[r²SCAN] FePd₃Pt₂ in P2₁/m: plasma frequency ω_p = 5.06 eV, root mean square (RMS) electron velocity on the Fermi surface = 4.28 ×10⁵ m/s, ρ_0 × λ = 9.87 ×10⁻¹⁶ Ω m², ω_p,min = 3.75 eV, ω_p,max = 6.44 eV, product of bulk resistivity and mean free path (ρ_0λ) along the optimal axis = 5.87 ×10⁻¹⁶ Ω m²
[r²SCAN] ScPtAu₂ in P4mm: plasma frequency ω_p = 5.08 eV, root mean square (RMS) electron velocity on the Fermi surface = 8.17 ×10⁵ m/s, ρ_0 × λ = 15.9 ×10⁻¹⁶ Ω m², ω_p,min = 4.36 eV, ω_p,max = 5.40 eV, product of bulk resistivity and mean free path (ρ_0λ) along the optimal axis = 14.2 ×10⁻¹⁶ Ω m²
[r²SCAN] Ca2Ag3Sn5 in Cmc21: plasma frequency ω_p = 3.14 eV, root mean square (RMS) electron velocity on the Fermi surface = 4.88 ×10⁵ m/s, ρ_0 × λ = 26.0 ×10⁻¹⁶ Ω m², ω_p,min = 2.37 eV, ω_p,max = 3.68 eV, product of bulk resistivity and mean free path (ρ_0λ) along the optimal axis = 19.9 ×10⁻¹⁶ Ω m²
[r²SCAN] SmRhSi₃ in I4mm: plasma frequency ω_p = 4.30 eV, root mean square (RMS) electron velocity on the Fermi surface = 6.21 ×10⁵ m/s, ρ_0 × λ = 17.8 ×10⁻¹⁶ Ω m², ω_p,min = 3.88 eV, ω_p,max = 4.49 eV, product of bulk resistivity and mean free path (ρ_0λ) along the optimal axis = 16.9 ×10⁻¹⁶ Ω m²
[r²SCAN] ScPt₂ in C2/m: plasma frequency ω_p = 4.09 eV, root mean square (RMS) electron velocity on the Fermi surface = 4.90 ×10⁵ m/s, ρ_0 × λ = 15.7 ×10⁻¹⁶ Ω m², ω_p,min = 3.77 eV, ω_p,max = 4.48 eV, product of bulk resistivity and mean free path (ρ_0λ) along the optimal axis = 13.3 ×10⁻¹⁶ Ω m²
[r²SCAN] Ni₃Pt₂ in R3̄m: plasma frequency ω_p = 6.55 eV, root mean square (RMS) electron velocity on the Fermi surface = 5.58 ×10⁵ m/s, ρ_0 × λ = 7.51 ×10⁻¹⁶ Ω m², ω_p,min = 4.66 eV, ω_p,max = 7.31 eV, product of bulk resistivity and mean free path (ρ_0λ) along the optimal axis = 5.99 ×10⁻¹⁶ Ω m²
[r²SCAN] PdPtAuSn in I4̄m2: plasma frequency ω_p = 6.50 eV, root mean square (RMS) electron velocity on the Fermi surface = 7.06 ×10⁵ m/s, ρ_0 × λ = 10.0 ×10⁻¹⁶ Ω m², ω_p,min = 5.82 eV, ω_p,max = 7.67 eV, product of bulk resistivity and mean free path (ρ_0λ) along the optimal axis = 8.01 ×10⁻¹⁶ Ω m²
[r²SCAN] Sr₂Au₂Al in C2/m: plasma frequency ω_p = 2.93 eV, root mean square (RMS) electron velocity on the Fermi surface = 3.61 ×10⁵ m/s, ρ_0 × λ = 23.5 ×10⁻¹⁶ Ω m², ω_p,min = 2.16 eV, ω_p,max = 3.52 eV, product of bulk resistivity and mean free path (ρ_0λ) along the optimal axis = 17.5 ×10⁻¹⁶ Ω m²
[r²SCAN] NiPd₂Cu₆ in C2/m: plasma frequency ω_p = 5.23 eV, root mean square (RMS) electron velocity on the Fermi surface = 6.02 ×10⁵ m/s, ρ_0 × λ = 11.9 ×10⁻¹⁶ Ω m², ω_p,min = 4.31 eV, ω_p,max = 6.03 eV, product of bulk resistivity and mean free path (ρ_0λ) along the optimal axis = 9.69 ×10⁻¹⁶ Ω m²
[r²SCAN] Y₂Ni₃AuGe₄ in P4̄m2: plasma frequency ω_p = 4.93 eV, root mean square (RMS) electron velocity on the Fermi surface = 6.19 ×10⁵ m/s, ρ_0 × λ = 12.9 ×10⁻¹⁶ Ω m², ω_p,min = 4.23 eV, ω_p,max = 5.25 eV, product of bulk resistivity and mean free path (ρ_0λ) along the optimal axis = 11.1 ×10⁻¹⁶ Ω m²
[r²SCAN] KCoTaS3 in P21/m: plasma frequency ω_p = 1.45 eV, root mean square (RMS) electron velocity on the Fermi surface = 3.18 ×10⁵ m/s, ρ_0 × λ = 77.7 ×10⁻¹⁶ Ω m², ω_p,min = 0.29 eV, ω_p,max = 2.21 eV, product of bulk resistivity and mean free path (ρ_0λ) along the optimal axis = 35.7 ×10⁻¹⁶ Ω m²
[r²SCAN] LuAlSi in Cmcm: plasma frequency ω_p = 4.50 eV, root mean square (RMS) electron velocity on the Fermi surface = 7.37 ×10⁵ m/s, ρ_0 × λ = 18.8 ×10⁻¹⁶ Ω m², ω_p,min = 3.39 eV, ω_p,max = 5.31 eV, product of bulk resistivity and mean free path (ρ_0λ) along the optimal axis = 12.9 ×10⁻¹⁶ Ω m²
[r²SCAN] Sc₂Ti₂Sb₂N in I4/mmm: plasma frequency ω_p = 2.42 eV, root mean square (RMS) electron velocity on the Fermi surface = 2.92 ×10⁵ m/s, ρ_0 × λ = 26.9 ×10⁻¹⁶ Ω m², ω_p,min = 1.81 eV, ω_p,max = 2.67 eV, product of bulk resistivity and mean free path (ρ_0λ) along the optimal axis = 22.6 ×10⁻¹⁶ Ω m²
[r²SCAN] SrPt₂Ge₂ in P4/nmm: plasma frequency ω_p = 4.90 eV, root mean square (RMS) electron velocity on the Fermi surface = 6.59 ×10⁵ m/s, ρ_0 × λ = 13.8 ×10⁻¹⁶ Ω m², ω_p,min = 2.83 eV, ω_p,max = 5.66 eV, product of bulk resistivity and mean free path (ρ_0λ) along the optimal axis = 10.1 ×10⁻¹⁶ Ω m²
[r²SCAN] BaPdGaAl in R3m: plasma frequency ω_p = 4.56 eV, root mean square (RMS) electron velocity on the Fermi surface = 5.71 ×10⁵ m/s, ρ_0 × λ = 15.5 ×10⁻¹⁶ Ω m², ω_p,min = 2.57 eV, ω_p,max = 5.28 eV, product of bulk resistivity and mean free path (ρ_0λ) along the optimal axis = 12.4 ×10⁻¹⁶ Ω m²
[r²SCAN] Co₄Ni₂Rh₃ in C2/m: plasma frequency ω_p = 4.98 eV, root mean square (RMS) electron velocity on the Fermi surface = 3.46 ×10⁵ m/s, ρ_0 × λ = 8.58 ×10⁻¹⁶ Ω m², ω_p,min = 4.59 eV, ω_p,max = 5.18 eV, product of bulk resistivity and mean free path (ρ_0λ) along the optimal axis = 7.40 ×10⁻¹⁶ Ω m²
[r2SCAN+U] Mg₂Fe₃O₈ in C2/m: plasma frequency ω_p = 1.60 eV, root mean square (RMS) electron velocity on the Fermi surface = 2.42 ×10⁵ m/s, ρ_0 × λ = 49.4 ×10⁻¹⁶ Ω m², ω_p,min = 0.52 eV, ω_p,max = 2.16 eV, product of bulk resistivity and mean free path (ρ_0λ) along the optimal axis = 29.7 ×10⁻¹⁶ Ω m²
[r²SCAN] Na3GaNp3S8 in R-3m: plasma frequency ω_p = 1.44 eV, root mean square (RMS) electron velocity on the Fermi surface = 3.57 ×10⁵ m/s, ρ_0 × λ = 85.0 ×10⁻¹⁶ Ω m², ω_p,min = 0.08 eV, ω_p,max = 1.77 eV, product of bulk resistivity and mean free path (ρ_0λ) along the optimal axis = 56.7 ×10⁻¹⁶ Ω m²
[r²SCAN] Pt₃AgB in C2/m: plasma frequency ω_p = 5.30 eV, root mean square (RMS) electron velocity on the Fermi surface = 6.85 ×10⁵ m/s, ρ_0 × λ = 13.2 ×10⁻¹⁶ Ω m², ω_p,min = 5.02 eV, ω_p,max = 5.72 eV, product of bulk resistivity and mean free path (ρ_0λ) along the optimal axis = 11.5 ×10⁻¹⁶ Ω m²
[r²SCAN] Pd3Pb2S2 in R-3m: plasma frequency ω_p = 1.77 eV, root mean square (RMS) electron velocity on the Fermi surface = 3.14 ×10⁵ m/s, ρ_0 × λ = 64.3 ×10⁻¹⁶ Ω m², ω_p,min = 1.61 eV, ω_p,max = 2.05 eV, product of bulk resistivity and mean free path (ρ_0λ) along the optimal axis = 55.7 ×10⁻¹⁶ Ω m²
[r²SCAN] CaAg₂Al₂ in I4/mmm: plasma frequency ω_p = 6.51 eV, root mean square (RMS) electron velocity on the Fermi surface = 8.51 ×10⁵ m/s, ρ_0 × λ = 10.3 ×10⁻¹⁶ Ω m², ω_p,min = 5.52 eV, ω_p,max = 6.95 eV, product of bulk resistivity and mean free path (ρ_0λ) along the optimal axis = 9.06 ×10⁻¹⁶ Ω m²
[r²SCAN] LaMgAg in P-6m2: plasma frequency ω_p = 3.31 eV, root mean square (RMS) electron velocity on the Fermi surface = 4.35 ×10⁵ m/s, ρ_0 × λ = 20.8 ×10⁻¹⁶ Ω m², ω_p,min = 3.25 eV, ω_p,max = 3.34 eV, product of bulk resistivity and mean free path (ρ_0λ) along the optimal axis = 20.1 ×10⁻¹⁶ Ω m²
[r²SCAN] MgPd₃Ga in Cmcm: plasma frequency ω_p = 5.92 eV, root mean square (RMS) electron velocity on the Fermi surface = 7.28 ×10⁵ m/s, ρ_0 × λ = 10.9 ×10⁻¹⁶ Ω m², ω_p,min = 5.59 eV, ω_p,max = 6.41 eV, product of bulk resistivity and mean free path (ρ_0λ) along the optimal axis = 9.18 ×10⁻¹⁶ Ω m²
[r²SCAN] CoPt₆Zn₅ in Immm: plasma frequency ω_p = 4.98 eV, root mean square (RMS) electron velocity on the Fermi surface = 7.08 ×10⁵ m/s, ρ_0 × λ = 14.9 ×10⁻¹⁶ Ω m², ω_p,min = 4.13 eV, ω_p,max = 5.95 eV, product of bulk resistivity and mean free path (ρ_0λ) along the optimal axis = 11.0 ×10⁻¹⁶ Ω m²
[r2SCAN+rVV10] Ba₂IrN in I4̄2d: plasma frequency ω_p = 3.41 eV, root mean square (RMS) electron velocity on the Fermi surface = 4.83 ×10⁵ m/s, ρ_0 × λ = 23.2 ×10⁻¹⁶ Ω m², ω_p,min = 1.73 eV, ω_p,max = 5.38 eV, product of bulk resistivity and mean free path (ρ_0λ) along the optimal axis = 10.8 ×10⁻¹⁶ Ω m²
[r²SCAN] SrCaCuGeSi2 in Fmmm: plasma frequency ω_p = 1.98 eV, root mean square (RMS) electron velocity on the Fermi surface = 5.17 ×10⁵ m/s, ρ_0 × λ = 66.2 ×10⁻¹⁶ Ω m², ω_p,min = 1.49 eV, ω_p,max = 2.20 eV, product of bulk resistivity and mean free path (ρ_0λ) along the optimal axis = 52.5 ×10⁻¹⁶ Ω m²
[r²SCAN] Y₂SnGe₂ in Cmmm: plasma frequency ω_p = 4.41 eV, root mean square (RMS) electron velocity on the Fermi surface = 6.25 ×10⁵ m/s, ρ_0 × λ = 17.2 ×10⁻¹⁶ Ω m², ω_p,min = 3.81 eV, ω_p,max = 4.71 eV, product of bulk resistivity and mean free path (ρ_0λ) along the optimal axis = 15.1 ×10⁻¹⁶ Ω m²
[r²SCAN] Rh₅CuIn₆ in P2/m: plasma frequency ω_p = 4.69 eV, root mean square (RMS) electron velocity on the Fermi surface = 5.73 ×10⁵ m/s, ρ_0 × λ = 14.7 ×10⁻¹⁶ Ω m², ω_p,min = 3.78 eV, ω_p,max = 5.60 eV, product of bulk resistivity and mean free path (ρ_0λ) along the optimal axis = 10.5 ×10⁻¹⁶ Ω m²
[r²SCAN] Fe₇Al₄Ge₆ in Im3̄m: plasma frequency ω_p = 2.11 eV, root mean square (RMS) electron velocity on the Fermi surface = 2.66 ×10⁵ m/s, ρ_0 × λ = 38.6 ×10⁻¹⁶ Ω m², current spin polarisation P = 37 %
[r²SCAN] SrPd₂Zn₅ in Immm: plasma frequency ω_p = 5.55 eV, root mean square (RMS) electron velocity on the Fermi surface = 7.24 ×10⁵ m/s, ρ_0 × λ = 12.5 ×10⁻¹⁶ Ω m², ω_p,min = 5.12 eV, ω_p,max = 5.89 eV, product of bulk resistivity and mean free path (ρ_0λ) along the optimal axis = 10.6 ×10⁻¹⁶ Ω m²
[r²SCAN] TaNb6Sb in Amm2: plasma frequency ω_p = 3.65 eV, root mean square (RMS) electron velocity on the Fermi surface = 3.50 ×10⁵ m/s, ρ_0 × λ = 14.4 ×10⁻¹⁶ Ω m², ω_p,min = 2.90 eV, ω_p,max = 4.49 eV, product of bulk resistivity and mean free path (ρ_0λ) along the optimal axis = 9.58 ×10⁻¹⁶ Ω m²
[r²SCAN] CrMn2Ru3 in C2/c: plasma frequency ω_p = 2.25 eV, root mean square (RMS) electron velocity on the Fermi surface = 1.59 ×10⁵ m/s, ρ_0 × λ = 16.9 ×10⁻¹⁶ Ω m², ω_p,min = 2.07 eV, ω_p,max = 2.46 eV, product of bulk resistivity and mean free path (ρ_0λ) along the optimal axis = 14.7 ×10⁻¹⁶ Ω m²